Calculated properties

With r²SCAN+rVV10, we obtain for BaLa2S4 (Pnma) a unit cell volume of 775.6 Å³ and a number of atoms in the cell of 28. Calculations on NaLiS₂ (P6₃/mmc) with PET-OMat-S (machine-learned potential) yield a cell volume of 156.4 Å³ and a number of formula units Z of 2.